compound & symmetry & functional & result \\
\hline
GeSi$_{11}$ & P3m1, no. 156 & SevenNet-l3i5 (machine-learned potential) & volume of the conventional unit cell (Z = 1) 248.3 Å³ \\
Fe$_{7}$Pt & P4/mmm, no. 123 & OFR2 & volume of the conventional unit cell 95.35 Å³; number of formula units Z 1 \\
HfPbPd & F-43m, no. 216 & DFT-r2SCAN & volume of the conventional unit cell (12 atoms) 263.1 Å³; volume per atom 21.93 Å³ \\
B2 AlRu & - & DFT-PBEsol & volume of the conventional unit cell 26.36 Å³; number of atoms in the cell 2; volume per atom 13.18 Å³ \\
Pb$_{3}$Se$_{3}$SnTe & Amm2, no. 38 & DFT-r2SCAN & volume of the conventional unit cell (16 atoms) 484.1 Å³; volume per atom 30.25 Å³ \\
L12 AuPd$_{3}$ & - & rev-vdW-DF2 & volume of the conventional unit cell (4 atoms) 62.44 Å³ \\
La$_{2}$O$_{6}$ScY & P4/mmm, no. 123 & PET-OMat-S (machine-learned potential) & volume of the conventional unit cell (Z = 1) 148.1 Å³ \\
Ga$_{3}$PdRh$_{4}$ & P4/mmm, no. 123 & DFT-r2SCAN & volume of the conventional unit cell (Z = 1) 110.7 Å³ \\
FeMnNi$_{3}$Pd$_{3}$ & P-4m2, no. 115 & SevenNet-l3i5 (machine-learned potential) & volume of the conventional unit cell 102.7 Å³; number of atoms in the cell 8 \\
C$_{4}$MoTa$_{3}$ & P3m1, no. 156 & DFT-r2SCAN & volume of the conventional unit cell 89.20 Å³; number of formula units Z 1 \\
N$_{2}$SiZn & R-3m, no. 166 & DFT-HSE06 & volume of the conventional unit cell (hexagonal axes, Z = 3) 102.0 Å³; volume per atom 8.503 Å³ \\
CoNiRuSi$_{6}$ & Imm2, no. 44 & MACE-MPA-0 (machine-learned potential) & volume of the conventional unit cell (Z = 2) 249.7 Å³ \\
NiSbY & F-43m, no. 216 & DFT-PBEsol & volume of the conventional unit cell 246.7 Å³; number of formula units Z 4; volume per atom 20.56 Å³ \\
B$_{2}$BaIr$_{2}$ & I4/mmm, no. 139 & DFT-r2SCAN & volume of the conventional unit cell 178.1 Å³; number of atoms in the cell 10 \\
InO & I4/mmm, no. 139 & DFT-HSE06 & volume of the conventional unit cell 145.3 Å³; number of atoms in the cell 8; volume per atom 18.16 Å³ \\
CaPtPb & Pnma & DFT-r2SCAN & volume of the conventional unit cell 283.1 Å³; number of formula units Z 4 \\